DFT results

- hexagonal Cu1 N3 W2 [No. 187]: DFT-r2SCAN magnetic moment 0.0 μB/atom
- trigonal Sb4 Si1 Te7 [No. 164]: r2SCAN+D4 magnetic moment 0.0 μB/atom
- trigonal Ag1 Ba6 Pd1 [No. 163]: DFT-r2SCAN magnetic moment 0.0 μB/atom
- CaCu9Sn4 [I4/mcm]: DFT-r2SCAN magnetic moment 0.0 μB/atom
- tetragonal Co1 N5 Zr4 [No. 87], FM: r2SCAN+rVV10 magnetic moment 0.2 μB/atom
- Sr2NpHfO6 [C2/m]: r2SCAN+U magnetic moment 0.0 μB/atom
- orthorhombic C3 Nb1 Zr2 [No. 62]: DFT-r2SCAN magnetic moment 0.0 μB/atom
- trigonal Ca1 Co2 Ni1 O6 [No. 162]: r2SCAN+rVV10 magnetic moment 0.0 μB/atom
- Ag2NiRhF8 [P2/m]: r2SCAN+U magnetic moment 0.1 μB/atom
- HfNb2Mo [Immm]: r2SCAN+rVV10 magnetic moment 0.0 μB/atom
- orthorhombic Nb1 O4 Si1 [No. 59]: DFT-HSE06 magnetic moment 0.0 μB/atom
- BaV3O8 [C2/m]: DFT-HSE06 magnetic moment 0.1 μB/atom
- tetragonal Al1 Fe1 Ir6 [No. 123], ++− spin pattern: vdW-DF-cx magnetic moment 0.1 μB/atom
- tetragonal C1 Mo4 Ta1 [No. 129]: DFT-r2SCAN magnetic moment 0.0 μB/atom
- tetragonal Mg2 O4 V1 [No. 141]: r2SCAN+U magnetic moment 0.1 μB/atom
- L21 Ni2NbAl: r2SCANh magnetic moment 0.0 μB/atom
- Ba4LuPt3O12 [C2/m]: DFT-r2SCAN magnetic moment 0.0 μB/atom
- monoclinic Br6 Rb1 V2 [No. 12]: r2SCAN+U+rVV10 magnetic moment 0.6 μB/atom
- orthorhombic Al1 As1 Se1 Zn1 [No. 31]: DFT-r2SCAN magnetic moment 0.0 μB/atom
- URuSb2 [P4/nmm]: PBEsol+SOC (remark: doubtful) magnetic moment 0.1 μB/atom
- NiTi3S6 [R-3]: DFT-r2SCAN magnetic moment 0.0 μB/atom
- ScMnRu2C [P4/mmm]: DFT-r2SCAN magnetic moment 0.0 μB/atom
- rhombohedral Co1 Cu5 Pt1 [No. 160], (0001) biaxial strain, ε = -2.4%: DFT-r2SCAN magnetic moment 0.3 μB/atom
- trigonal As1 Mo1 Se2 [No. 143]: r2SCAN+rVV10 magnetic moment 0.0 μB/atom
- monoclinic Cr3 Mn1 O8 [No. 8]: DFT-HSE06 magnetic moment 0.8 μB/atom
- hexagonal In1 Y2 [No. 194]: DFT-r2SCAN magnetic moment 0.0 μB/atom
- rock-salt BaO [Fm-3m]: PBE0 magnetic moment 0.0 μB/atom
- C15 YbCo2, (001) biaxial strain, ε = +2%: PBEsol+SOC (remark: 4f moments left out) magnetic moment 0.8 μB/atom
- Co3NiAl4 [P3m1]: rVV10 magnetic moment 0.5 μB/atom
- Sc4AuSnC2 [P-6m2]: DFT-r2SCAN magnetic moment 0.1 μB/atom
- monoclinic As2 Ba6 N1 Se1 [No. 14]: r2SCAN+rVV10 magnetic moment 0.1 μB/atom
- cubic Cr1 Ir1 Ti2 [No. 225]: DFT-r2SCAN magnetic moment 0.2 μB/atom